DFT results

At the r2SCAN level, rhombohedral O6SbScZn2 [No. 146] (calculated at 600 K) shows a phonon thermal conductivity in the a direction inside one 100 nm grain of 2.1 W/(m K), an intragranular κ_lat along the b axis (grain size 100 nm) of 2.1 W/(m K) and a lattice contribution to the thermal conductivity along c within one grain of size 100 nm of 2.1 W/(m K).
At the optB88-vdW level, tetragonal CoNiSi2V2 [No. 115] (-0.5% isotropic strain within the (001) plane) (remark: doubtful) shows a spin polarisation of the electronic states near the Fermi level of 36.84 %.
At the r2SCAN + SOC level, electrons as charge carriers in orthorhombic F6Sr2Zn [No. 64] shows a Seebeck coefficient (1e+18 cm⁻³ doping, 300 K) of -435 μV/K, a Seebeck coefficient (1e+19 cm⁻³ doping, 300 K) of -242 μV/K, a Seebeck coefficient (1e+20 cm⁻³ doping, 300 K) of -86 μV/K and a Seebeck coefficient (1e+21 cm⁻³ doping, 300 K) of -21 μV/K.
At the r2SCAN level, a random alloy of Ti2.25V0.75B4 [Immm] shows a V/N of 9.3 Å³/atom.